First-principles data

La2Co3CuAs4 [P-4m2]
functional: r²SCAN
band centre from the Fermi level (filled shells, Cu 3d): -3.45 eV
electrons per atom (filled shells, As 4s): 1.5
band centre from the Fermi level (filled shells, As 4s): -11.65 eV
electrons per atom (filled shells, As 4p): 3.7
band centre from the Fermi level (filled shells, As 4p): -3.98 eV

NbVCP [P6₃mc]
functional: r²SCAN
band centre from the Fermi level (filled shells, P 3p): -4.31 eV

Na₂Pd₂USe₄ [C2/m]
functional: r²SCAN
band centre from the Fermi level (filled shells, Se 4p): -3.29 eV

BaHgPuTe₃ [P2₁/m]
functional: r2SCAN+rVV10
band centre from the Fermi level (filled shells, Pu 5f): -1.06 eV
electrons per atom (filled shells, Te 5s): 1.7
band centre from the Fermi level (filled shells, Te 5s): -10.76 eV
electrons per atom (filled shells, Te 5p): 4.7
band centre from the Fermi level (filled shells, Te 5p): -2.29 eV

Ba4In6Bi7 [Im-3m]
functional: r2SCAN+rVV10
band centre from the Fermi level (filled shells, Bi 6s): -10.89 eV
electrons per atom (filled shells, Bi 6p): 3.5
band centre from the Fermi level (filled shells, Bi 6p): -2.72 eV

Y₄SiSeS₂ [P2/m]
functional: r²SCAN
band centre from the Fermi level (filled shells, S 3p): -5.19 eV

Ba₂In₂Bi₂As [C2/m]
functional: r2SCAN+rVV10
band centre from the Fermi level (filled shells, As 4p): -2.14 eV

CuTaVS₄ [Imma]
functional: r²SCAN
band centre from the Fermi level (filled shells, S 3p): -4.15 eV